Calculated properties

ZrF₄ (#14), tantalum incorporated on the zirconium sublattice (TaZr)
functional: r2SCAN with HSE06 band edges
remark: further charges may be stable
transition level above valence band (+1/0): 6.29 eV
transition level below conduction band (+1/0): 1.56 eV

monoclinic HfO₂ (#14), phosphorus incorporated on the oxygen sublattice (PO), at (0.43, 0.17, 0.66) on a 4e lattice site
functional: r2SCAN with HSE06 band edges
remark: further charges may be stable
transition level above valence band (+3/+1): 2.75 eV
transition level below conduction band (+3/+1): 2.94 eV
transition level above valence band (+1/-1): 3.36 eV
transition level below conduction band (+1/-1): 2.33 eV

SnPO3F (P21/c), interstitial Sn
functional: DD-RSH-CAM
transition level above valence band (+4/+2): 1.51 eV
transition level below conduction band (+4/+2): 4.38 eV
transition level above valence band (+2/0): 3.22 eV
transition level below conduction band (+2/0): 2.67 eV
transition level above valence band (0/-1): 3.93 eV
transition level below conduction band (0/-1): 1.95 eV

K₃Ag₃As₂ (#166), gadolinium incorporated on the silver sublattice (GdAg)
functional: HSE06
remark: 4f levels left out
transition level above valence band (+2/+1): 0.28 eV
transition level below conduction band (+2/+1): 1.36 eV
transition level above valence band (+1/0): 1.05 eV
transition level below conduction band (+1/0): 0.59 eV

MgCd₂ZnSe₄ (#82), magnesium vacancy (VMg)
functional: r2SCAN+rVV10 with HSE06 band edges
remark: further charges may be stable
transition level above valence band (-1/-2): 1.23 eV
transition level below conduction band (-1/-2): 0.99 eV

Cs₂O₂ (#71), oxygen vacancy (VO)
functional: r2SCAN+rVV10 with HSE06 band edges
transition level above valence band (0/-1): 3.19 eV
transition level below conduction band (0/-1): 0.04 eV

DyOF (R-3m), interstitial Dy
functional: HSE06
remark: 4f levels left out
transition level above valence band (+3/+2): 4.20 eV
transition level below conduction band (+3/+2): 2.46 eV
transition level above valence band (+2/+1): 4.62 eV
transition level below conduction band (+2/+1): 2.04 eV
transition level above valence band (+1/0): 5.57 eV
transition level below conduction band (+1/0): 1.09 eV

CuInSiS₄ (#82), indium vacancy (VIn)
functional: HSE06
remark: further charges may be stable
transition level above valence band (+1/-1): 0.85 eV
transition level below conduction band (+1/-1): 1.87 eV
transition level above valence band (-1/-2): 1.44 eV
transition level below conduction band (-1/-2): 1.28 eV
transition level above valence band (-2/-3): 1.54 eV
transition level below conduction band (-2/-3): 1.18 eV

rutile SnO₂, sulfur incorporated on the oxygen sublattice (SO)
functional: r2SCAN with HSE06 band edges
remark: further charges may be stable
transition level above valence band (+1/0): 1.17 eV
transition level below conduction band (+1/0): 1.67 eV

Ag₂W₂O₇ (#2), carbon incorporated on the oxygen sublattice (CO), on the 2i (0.3, 0.9, 0.8) site
functional: r2SCAN with HSE06 band edges
transition level above valence band (0/-2): 1.91 eV
transition level below conduction band (0/-2): 0.95 eV

Zn₂GaO₂N (#36), zinc vacancy (VZn)
functional: DD-RSH-CAM
remark: further charges may be stable
transition level above valence band (+2/+1): 0.53 eV
transition level below conduction band (+2/+1): 3.00 eV
transition level above valence band (+1/-1): 1.22 eV
transition level below conduction band (+1/-1): 2.31 eV
transition level above valence band (-1/-2): 3.27 eV
transition level below conduction band (-1/-2): 0.26 eV

LiNbO3-type LiTaO₃, nitrogen interstitial (Nᵢ)
functional: r2SCAN with HSE06 band edges
transition level above valence band (+5/+4): 1.14 eV
transition level below conduction band (+5/+4): 4.25 eV
transition level above valence band (+4/+3): 1.44 eV
transition level below conduction band (+4/+3): 3.94 eV
transition level above valence band (0/-1): 3.31 eV
transition level below conduction band (0/-1): 2.08 eV